Calculated properties

- P63/mmc Ti2GaN(0001) on Pnma NiSi(111): r2SCAN+rVV10 work per unit area to separate the interface into two free surfaces 4.46 J m-2, shortest interatomic distance across the interface 2.31 Å, CPD 0.12 eV
- rhombohedral Bi₂CHf₂ in R3̄m, #166: r2SCAN+rVV10 N(E_F) with SOC 0.28 per eV per atom